DFT results

Compound; Symmetry; Theory; Calculated band gap E_g [eV]
PtSnSr; C2/m, #12; DFT-HSE06; 0.00